We ran r²SCAN+rVV10 on monoclinic Zn3Sb2(100) surface [C2/m, No. 12] (Zn termination above ZnSb) and found that its surface formation energy is 0.63 J/m2.